DFT results

With r²SCAN with HSE06 band edges, we obtain for Vac_{S} in ternary skutterudite Ge₃Ir₂S₃ (Wyckoff site 18f, x = 0.03, y = 0.19, z = 0.83, optimal growth conditions for forming this defect) (remark: further charges may be stable) a formation energy with the Fermi level at midgap of 2.48 eV.
Calculations on orthorhombic silver aluminate ([001]–[010] shear strain: +3.6%) with LDA yield an E(ε) − E(0) of 1.544 meV per atom and a stress in shear of 1.139 GPa.